At the N12 level, Zr2VAg in P4/mmm shows a unit cell volume of 75.38 Å³, a number of formula units Z of 1 and a volume per atom of 18.84 Å³.
According to DFT-r2SCAN, MgAl2SiN4 in I-42m, no. 121 has a volume of the unit cell (16 atoms) of 167.8 Å³.
At the DFT-PBE level, NaLiBi2O6 in R3, no. 146 shows a unit cell volume (hexagonal axes) of 438.1 Å³ and a number of formula units Z of 3.
According to PET-OMAD-S (machine-learned potential), AuIn2Ag2Sb in R-3m, no. 166 has a unit cell volume (hexagonal axes, 18 atoms) of 414.4 Å³.
According to PBE+U, SrMnPbO4 in P212121, no. 19 has a unit-cell volume (28 atoms) of 455.6 Å³ and a volume per atom of 16.27 Å³.
According to r²SCAN+rVV10, Pb2In2Te3 in R-3m, no. 166 has a unit cell volume (hexagonal axes) of 690.1 Å³ and a number of formula units Z of 3.
At the DFT-PBEsol level, WNbO4 in P-421m, no. 113 shows a conventional cell volume (12 atoms) of 136.5 Å³.
At the DFT-r2SCAN level, YOsH5 in Cmcm, no. 63 shows a volume of the conventional unit cell (Z = 4) of 243.6 Å³ and a volume per atom of 8.700 Å³.
According to HSEsol, B1 barium telluride has a cell volume (Z = 4) of 338.0 Å³.
At the DFT-r2SCAN level, Au2BiCl in R3m, no. 160 shows a unit-cell volume (hexagonal axes, 12 atoms) of 331.4 Å³.
According to r²SCAN+rVV10, ZnB2Se4 in Pban, no. 50 has a volume of the conventional unit cell of 318.6 Å³ and a number of formula units Z of 2.
At the DFT-PBEsol level, Rb3AuI2 in I4/mmm, no. 139 shows a conventional cell volume (Z = 2) of 555.9 Å³.
According to MACE-MPA-0 (machine-learned potential), Zr3ZnPtNiAl3 in P-6 has a conventional cell volume (Z = 1) of 154.3 Å³.
At the MACE-MPA-0 (machine-learned potential) level, LuTaO4 (lutetium tantalate) in P2/c, no. 13 shows a unit cell volume (Z = 2) of 151.5 Å³ and a volume per atom of 12.63 Å³.
At the MACE-MPA-0+D3(BJ) (machine-learned potential) level, ScInS2 in R-3m, no. 166 shows a volume of the unit cell (hexagonal axes, Z = 3) of 261.3 Å³.
At the EAM (force field) level, Co2AgAu in P-6m2, no. 187 shows a volume of the conventional unit cell of 113.7 Å³ and a number of formula units Z of 2.
According to DFT-r2SCAN, Cu5Au7 in C2/m, no. 12 has a cell volume V (Z = 2) of 363.1 Å³.
At the DFT (LDA) level, LaIrGaN in P4/nmm shows a unit cell volume of 133.9 Å³, a number of formula units Z of 2 and a volume per atom of 16.74 Å³.
At the DFT-r2SCAN level, KAuSn in C2/m shows a unit cell volume (Z = 4) of 364.7 Å³.
According to DFT-r2SCAN, Ga3AlPN3 in Pm has a volume of the unit cell (8 atoms) of 104.4 Å³ and a volume per atom of 13.04 Å³.
According to DFT (LDA), LiCdPtSn in F-43m has a volume of the unit cell (16 atoms) of 265.6 Å³ and a volume per atom of 16.60 Å³.
According to TM, Pb2Ga2O5 in Ima2, no. 46 has a unit-cell volume of 493.9 Å³ and a number of formula units Z of 4.
According to PET-MAD-S 1.6 (machine-learned potential), Hg4PTe2Br in Pmm2, no. 25 has a cell volume V (8 atoms) of 266.3 Å³.
At the r²SCAN+U level, Co2CrTaO6 in R3 shows a cell volume V (hexagonal axes) of 315.3 Å³, a number of formula units Z of 3 and a volume per atom of 10.51 Å³.